Calculations on SrRuIrSi2 in No. 119 with MS-PBEl yield a unit-cell volume of 180.0 Å³ and a number of atoms in the cell of 10. With GGA-PBEsol, we obtain for Nb2NAsO in No. 10 a unit-cell volume (Z = 1) of 90.10 Å³. With PBE+D3(BJ), we obtain for InGaSb2 in No. 156 a conventional cell volume of 129.0 Å³, a number of formula units Z of 1 and a volume per atom of 32.26 Å³. Calculations on AlGa4NP4 in R3m with rMS-RPBEl yield a cell volume (hexagonal axes, 30 atoms) of 556.3 Å³. With GGA-PBEsol, we obtain for CdSc2InN in No. 123 a unit cell volume of 88.62 Å³ and a number of formula units Z of 1. With HSE, we obtain for CrPt2 in Immm (remark: not the ground state; doubtful) a unit cell volume of 82.75 Å³ and a number of atoms in the cell of 6. With LDA, we obtain for RhCuAl2 in No. 123 a volume of the conventional unit cell (4 atoms) of 50.99 Å³. Calculations on fcc Ir in Fm-3m with GGA-PBE yield a unit-cell volume (4 atoms) of 58.13 Å³ and a volume per atom of 14.53 Å³. Calculations on CoNiCd2 in No. 123 with r²SCAN yield a unit cell volume (4 atoms) of 60.63 Å³. Calculations on C28H10F8Te4 in No. 14 with r²SCAN+D3(BJ)+SOC yield a unit cell volume of 1237 Å³ and a number of formula units Z of 2. With r²SCAN+D3(BJ), we obtain for 2H-tungsten diselenide a volume of the unit cell of 123.2 Å³ and a number of formula units Z of 2. With PET-OMat-S (machine-learned potential), we obtain for GaBP2 in No. 160 a unit cell volume (hexagonal axes) of 384.7 Å³, a number of atoms in the cell of 24 and a volume per atom of 16.03 Å³. Calculations on MnNi3Te3Se in No. 160 with GGA-PBEsol yield a conventional cell volume (hexagonal axes) of 498.5 Å³ and a number of formula units Z of 3. Calculations on La3YO6 in No. 156 with GGA-PBE yield a volume of the unit cell (Z = 1) of 159.7 Å³. With SCAN+rVV10, we obtain for MoWS6 in No. 12 a cell volume of 302.6 Å³ and a number of formula units Z of 2. With PET-OMAD-S (machine-learned potential), we obtain for Lu2RuP in No. 38 (remark: doubtful: it relaxed to a cell whose proportions differ from the given one's by over 8%) a volume of the conventional unit cell (8 atoms) of 151.3 Å³. Calculations on MgZr3C in Pm-3m with r²SCAN yield a unit-cell volume of 97.12 Å³ and a number of atoms in the cell of 5. With GGA-PBEsol, we obtain for TaMn2B4 in No. 71 a unit-cell volume (Z = 2) of 120.2 Å³. With PET-OMat-S (machine-learned potential), we obtain for DyCu2Si2 in No. 139 a volume of the conventional unit cell of 157.0 Å³ and a number of atoms in the cell of 10. With r²SCAN, we obtain for Mg6Pt in Cmcm a volume of the conventional unit cell of 568.7 Å³ and a number of atoms in the cell of 28. With vdW-DF3-opt2, we obtain for La4Ag3Zn in P4/mmm a conventional cell volume of 213.3 Å³ and a number of atoms in the cell of 8. Calculations on RbFeN2 in Fd-3m with r²SCAN yield a volume of the unit cell of 497.0 Å³ and a number of formula units Z of 8. Calculations on BeZn4S3Te2 in No. 160 with PET-OMat-S (machine-learned potential) yield a cell volume (hexagonal axes) of 677.8 Å³ and a number of atoms in the cell of 30. With r²SCAN, we obtain for BaTaReO3(PO4)2 in No. 146 a unit-cell volume (hexagonal axes, 48 atoms) of 666.7 Å³ and a volume per atom of 13.89 Å³.